At the r2SCAN shifted to the HSE06 gap with spin–orbit coupling level, K₂UO₂F₄ (space group C2/m) shows a zero-frequency electronic refractive index of 1.57, an ε_inf of 2.48, an optical constant n at 589 nm of 1.59, a long-wavelength birefringence of 0.170, a birefringence (λ = 589 nm) of 0.176 and a reciprocal dispersive power of 60. At the r2SCAN+U level, Fr₂K₄Fe₂O₅ (space group C2/m) shows an effective electron mass in the b direction of 0.42 m_e, an effective mass m_n* for electrons 6° away from [101] of 0.46 m_e and an effective mass m_n* for electrons 7° away from [101̄] of 0.66 m_e.